Calculated properties

Crystal	Space group	Theory	Real part of the relative permittivity at 633 nm	Imaginary part of the dielectric function at 633 nm
Heusler SnPd2Ho	-	r²SCAN	-5.9	13
ordered LiAgAuIn0.5Al0.5	P-4m2	r²SCAN	-13	6.1
La5Sb4S	I4/m	r2SCAN+rVV10	8.7	8.3
Mn2NbTi3	P4/mmm	r²SCAN	2.8	22
Fe4NbTi	F-43m	r²SCAN	-1.4	31
Zn11MgCa	C2/m	r²SCAN	-25	32
CoFe7N2	Fm-3m	r²SCAN	4.7	17
MgNiGa	Imma	r²SCAN	-7.4	17